Simulation summary

Sr$_{2}$AlWO$_{6}$ [I4/mmm, tetragonal]
functional: HSE06 hybrid DFT
calculated energy band gap: 1.20 eV

Zr$_{3}$GeSn$_{2}$ [P3m1, trigonal]
functional: HSE03
calculated energy band gap: 0.00 eV

PbCd$_{2}$SeTe$_{2}$ [P3m1, trigonal]
functional: DFT-LDA
remark: doubtful: the result may owe much to the strain of another method's geometry
calculated energy band gap: 0.20 eV

ZrAsP [Pnma, orthorhombic]
functional: r2SCAN meta-GGA
calculated energy band gap: 0.00 eV

C$_{10}$H$_{8}$Cl$_{2}$F$_{2}$N$_{2}$Pt [P$\bar{1}$, triclinic], at 1 GPa
functional: HISS
calculated energy band gap: 4.23 eV

Co$_{2}$PtNi$_{3}$ [P3m1, trigonal], (0001) biaxial strain, ε = -2.4%
functional: WC
calculated energy band gap: 0.00 eV

FeCo$_{2}$Al$_{3}$ [I4/mmm, tetragonal], I4/mmm atomic arrangement with 67% mixed pairs
functional: r2SCAN meta-GGA
calculated energy band gap: 0.00 eV

GaOF [P2$_{1}$/c, monoclinic]
functional: HSE06 hybrid DFT
calculated energy band gap: 4.95 eV

Y$_{2}$SnTe [I4$_{1}$/amd, tetragonal]
functional: HSE06 hybrid DFT
calculated energy band gap: 0.00 eV

CoNiCuSn$_{2}$ [P3m1, trigonal]
functional: HSE12s+SOC
remark: doubtful: the cell isn't fully relaxed
calculated energy band gap: 0.00 eV

Ca$_{2}$SnGeSe$_{4}$ [P2/m, monoclinic], ε$_{biax}$ = -2.25% in the (001) plane, all other strains zero
functional: TPSS
calculated energy band gap: 1.03 eV

Y$_{2}$OSe$_{2}$ [Ibam, orthorhombic]
functional: HSE06 hybrid DFT
calculated energy band gap: 1.27 eV